formula  symmetry  theory  EFG tensor eigenvalue V$_{zz}$ for Sn [×10²¹ V/m²]  EFG asymmetry (Sn)  EFG tensor eigenvalue V$_{zz}$ for N [×10²¹ V/m²]  EFG asymmetry (N)  magnitude of C$_Q$(N) [MHz]  highest N NQR frequency [MHz]
cubic SnN$_2$  Pa$\bar{3}$, no. 205  r²SCAN  0.54  0.00  8.81  0.00  4.35  3.26